Simulation summary

crystal & space group & system & theory & remark & result & experiment \\
\hline
Cs$_{3}$Au$_{2}$Br$_{11}$ & P2$_{1}$/c & - & r2SCAN+rVV10 shifted to the HSE06 gap & - & n(0) 2.15; high-frequency relative permittivity 4.61; real part of the complex refractive index at 589 nm 2.43; Δn(λ → ∞) 0.125; 589 nm birefringence 0.137; threshold energy for direct absorption of 1 per micrometer 2.30 eV & - \\
Y$_{12}$Pd$_{6}$Al & Im-3 & (411)-oriented surface & DFT (r2SCAN) & - & surface energy γ 1.25 J/m^2 & - \\
V2Ni3Pt4 & C2/m & - & DFT (r2SCAN) & - & elastic constant C$_{44}$ 147 GPa; elastic constant C$_{55}$ 97.9 GPa; elastic constant C$_{66}$ 149 GPa; elastic constant C$_{15}$ 30.7 GPa; elastic constant C$_{25}$ 6.5 GPa; elastic constant C$_{35}$ -43.5 GPa & - \\
NiAlCrO4 & Imma & - & r2SCAN+U & - & maximum on-site magnetic moment 2.43 Bohr magnetons; saturation magnetisation μ_0M_s 0.00 T; ferromagnetic stabilization energy relative to the lowest competing magnetic order -16 meV per magnetic atom & - \\
amorphous Ge40S32Se28 & - & - & r2SCAN+rVV10 & a learned potential made the glass & Born effective charge averaged over Ge atoms 2.41 e; Born effective charge averaged over S atoms -1.74 e; Born effective charge averaged over Se atoms -1.48 e & - \\
Mg$_{2}$Ga$_{2}$Te$_{5}$ & P-3m1 & - & r2SCAN+rVV10 & - & ΔE$_{f}$ -0.65 eV atom⁻¹ & - \\
BaPdAuGaSn & P4/nmm & - & DFT (r2SCAN) & - & calculated SOC-corrected band gap 0.00 eV & - \\
LiYPdSi & F-43m & - & DFT (r2SCAN) & - & calculated E$_{g}$^dir 1.042 eV & - \\
HfCrGa2 & Pnma & - & DFT (r2SCAN) & - & nearest-neighbour Cr–Ga distance 2.48 Å; nearest-neighbour Hf–Ga distance 2.80 Å & - \\
ScHf$_{3}$Ni$_{4}$ & Pm & - & DFT (r2SCAN) & metallic, and in good metals electrons carry most of the heat & bulk/shear modulus ratio 3.57; v$_{l}$ 4.36 km/s; transverse speed of sound 1.97 km/s; average speed of sound 2.22 km/s; Debye temperature T$_{D}$ 262 K; minimum phonon thermal conductivity 0.72 W/m-K & - \\
AgCuAl$_{2}$Te$_{4}$ & I-4 & - & DFT (r2SCAN) & - & density 5.26 g/cm³; energy relative to competing phases 7 meV/atom; atomization energy per atom 3.30 eV atom⁻¹ & - \\
I-4 Cu2ZnGeTe4(001) on Fm-3m GeTe(100) & - & - & r2SCAN+rVV10 & - & work of separation 0.656 J/m^2; closest atomic contact across the interface 2.71 Å & - \\
NbW$_{2}$TiC$_{4}$ & Cmm2 & - & hybrid DFT (HSE06) & - & mean atomic volume 10.6 Å³ per atom & - \\
LaVSe$_{4}$ & I4$_{1}$/a & - & GW (G0W0@r2SCAN) & - & calculated E$_{g}$^dir 1.382 eV & - \\
Se_Ge at the GaAs/Ge(110) heterointerface & - & 1.46 × 10¹⁴ atoms per square centimeter & hybrid DFT (HSE06) & - & energy difference ΔE for Ge-site substitution in bulk-like Ge, measured from the main interface site 0.43 eV; ΔE vs. main interface site (Ge site, atomic layer 1 of Ge) 0.00 eV & - \\
copper selenate & P2$_{1}$/m & - & hybrid DFT (HSE06) & - & calculated E$_{g}$ 3.81 eV & - \\
Ga3AlSb4 & I222 & Cd substituting for Ga (site 2 of 2), 1 in 9 & DFT (r2SCAN) & - & a 3.158 Å; unit cell dimension b 7.737 Å; cell length c 15.50 Å; doped-site bond distance d$_{avg}$, averaged over the 6 nearest neighbours 3.074 Å; change in average atomic volume 0.931 % & - \\
strontium metatantalate & Pnma & - & HSE06, corrected for spin-orbit coupling & - & calculated E$_{g}$ (direct) 4.81 eV & band gap = 4.4 eV (orthorhombic) \\
RbCrGeS$_{3}$ & P2$_{1}$/m & - & r2SCAN shifted to the HSE06 gap & - & calculated absorption onset relative to the band gap 0.24 eV; threshold energy for direct absorption of 10 per micrometer 2.14 eV; absorption coefficient at 589 nm from direct transitions 8.9 per μm; ideal solar conversion efficiency of a 0.5 micron thick PV cell without phonon-assisted absorption 25.0 % & - \\
Fm-3m Co2MnSi(110) on P-4m2 Si3Ge(112) [diamond structure (110)] & - & - & r2SCAN+rVV10 with HSE06 band edges & this method failed a lab check: a barrier's change between two metals on one substrate & n-type barrier height 0.35 eV; p-type barrier height 0.47 eV & - \\
Nb$_{3}$Ni$_{3}$C & Fd-3m & - & DFT (r2SCAN) & - & V$_{zz}$ at the Nb nucleus -11.0 ×10²¹ V/m²; η$_{Q}$(Nb) 0.21; absolute value of eQV_zz/h at the niobium nucleus 84.9 MHz; position of the highest-frequency peak in the niobium NQR spectrum 14.1 MHz; V$_{zz}$ at the C nucleus -0.17 ×10²¹ V/m²; η$_{Q}$(C) 0.00 & - \\
SrHg$_{2}$In$_{2}$ & I4/mmm & - & DFT (r2SCAN) & - & root mean square electron velocity on the Fermi surface 0.98 ×10⁶ m/s; electron–phonon coupling-weighted log-average phonon energy ħω_log 5.8 meV; Allen–Dynes root-mean-square phonon frequency ω$_{2}$ 8.2 meV; λ⟨(ħω)²⟩ 41 meV²; median phonon energy weighted by α²F(ω)/ω 4.5 meV; energy of the highest-frequency phonon mode 18 meV & - \\
V$_{2}$Pd$_{3}$ & I4/mmm & (110)-oriented surface, 5.7 Å thick layer & DFT (r2SCAN) & - & surface energy γ 2.17 J/m^2 & - \\
Hf$_{4}$Zr$_{3}$ & P6$_{3}$/m & - & DFT (r2SCAN) & - & average volume of hafnium atoms by Bader partitioning 23.9 Å3; average volume of zirconium atoms by Bader partitioning 21.4 Å3 & - \\